Simulation summary

zinc-blende MnTe by r2SCAN+rVV10 -> electron density of states mass 1.3 m_e, effective density of conduction states at 300 K 3.7e+19 per cm³, distance to the next conduction band of its spin 0.29 eV, hole mass 3.7 m_e, hole density of states mass 9.2 m_e, effective density of valence states at 300 K 7e+20 per cm³; vs experiment: MnTe (hexagonal, P63/mmc): hole mass 0.35 m_e (single crystal, 2.5e+17 carriers per cm³, 100 K, p-type, from thermopower and resistivity)
RbAu<sub>2</sub>F<sub>7</sub> (#15) by DFT-r2SCAN -> field gradient Vzz (Rb) 1.18 ×10²¹ V/m², field gradient's asymmetry (Rb) 0.69, quadrupole coupling size (Rb) 3.80 MHz, highest NQR line (Rb) 2.05 MHz
Hf<sub>3</sub>VIr<sub>12</sub> (#123) by DFT-r2SCAN (remark: metallic, and in good metals electrons carry most of the heat) -> bulk over shear modulus 1.72, longitudinal sound speed 5.24 km/s, transverse sound speed 3.00 km/s, mean sound speed 3.33 km/s, Debye temperature 403 K, minimum lattice thermal conductivity 1.0 W/(m K)
Mn7C3 (Pnma) by DFT-r2SCAN -> electrons per atom (filled shells, Mn 3d) 5.6, band centre from the Fermi level (filled shells, Mn 3d) -2.92 eV, electrons per atom (filled shells, C 2p) 3.6, band centre from the Fermi level (filled shells, C 2p) -4.86 eV
Mo<sub>2</sub>Pt (#141) by DFT-r2SCAN -> electrons per atom (filled shells, Mo 4d) 5.2, band centre from the Fermi level (filled shells, Mo 4d) -2.56 eV, electrons per atom (filled shells, Pt 5d) 8.7, band centre from the Fermi level (filled shells, Pt 5d) -4.23 eV
tetragonal SrTiO3 (I4/mcm), Ti on Sr's site by DD-RSH-CAM (remark: further charges may be stable; By its imaginary polar vibration the perfect crystal would distort at 0 K, and these numbers are for the undistorted form) -> transition level above valence band (+2/+1) 2.86 eV, transition level below conduction band (+2/+1) 1.46 eV
InZnVF<sub>6</sub> (#149), spins ferromagnetic by WC (remark: doubtful: it includes the strain energy of another functional's geometry) -> formation energy -2.33 eV/atom
PdB<sub>4</sub> (#166) by DFT-r2SCAN -> resistivity times mean free path, ρλ (along c) 12.93 10⁻¹⁶ Ω m²
Ag6Al, (101) film, about 9 Å thick ({771} on the underlying cubic axes) by DFT-r2SCAN (remark: doubtful) -> density of states within about 0.2 eV of the Fermi level 0.290 states/eV per atom
In<sub>3</sub>Al<sub>2</sub>N<sub>3</sub>As<sub>2</sub> (#8) by rSCAN (remark: doubtful: it includes the strain energy of another functional's geometry) -> formation energy -0.39 eV/atom
Te<sub>2</sub>S (#5) by r2SCAN+rVV10 -> volume 29.9 Å³/atom
Cu<sub>2</sub>Sc<sub>2</sub>Ge<sub>4</sub>O<sub>13</sub> (#11), at 300 K by DFT-r2SCAN -> frequency below which heat is carried (50%) 48 cm-1, frequency below which heat is carried (90%) 201 cm-1